Computed values

According to HSE06, a neutral Nb monovacancy (next to 6 Mo, 6 Nb and 2 W) in Nb5W2Mo5 (C2/m) (simulation box of 36 atoms) has a density of states within about 0.4 eV of the Fermi energy of 0.552 states/eV per atom.
According to PBEsol, an In dopant on a Rh site in Sr3RhN3 (P63/m) (site fraction 1/4) has a density of states within about 0.4 eV of the Fermi energy of 0.615 states/eV per atom.
According to PBEsol, Rh3CuZn2 (Cmmm) has a density of states within about 0.4 eV of the Fermi energy of 1.151 states/eV per atom, a modulus of rigidity (Hill average) of 72.34 GPa, a Young's modulus (Voigt–Reuss–Hill average) of 194.4 GPa, a Poisson's ratio ν_H in the Hill approximation of 0.344, an aggregate compressional wave velocity V_P of 5.313 km/s and a speed of sound (shear waves, polycrystal) of 2.594 km/s.
According to optPBE-vdW, a Si dopant on an In site in B1 InAs (site fraction 1/16) (remark: doubtful) has a density of states within about 0.4 eV of the Fermi energy of 0.548 states/eV per atom.
At the TM level, a Cu dopant on an Au site in PdAuO2 (P63/mmc) (site fraction 1/8) shows a density of states within about 0.4 eV of the Fermi energy of 0.573 states/eV per atom.
According to r2SCAN+rVV10, Ni2ZnSn2Pb2 (Cm) has a density of states within about 0.4 eV of the Fermi energy of 0.403 states/eV per atom and an energy relative to the composition-weighted average of Ni2ZnSn4 and Ni2ZnPb4 in their R-3m forms of 22.71 meV atom⁻¹.
According to LDA, a Fe dopant on a Co site in YTi2Co2 (I4/mmm) (site fraction 1/10) has a density of states within about 0.4 eV of the Fermi energy of 0.894 states/eV per atom.
According to PBEsol, Sc2FePd (P4/mmm) has a density of states within about 0.4 eV of the Fermi energy of 0.496 states/eV per atom and a Γ-point frequency of the computational cell's topmost phonon branch of 327.0 1/cm.